With r2SCAN, we obtain for Si10C9 (C222) a unit cell volume (Z = 4) of 828.4 Å³ and a volume per atom of 10.90 Å³.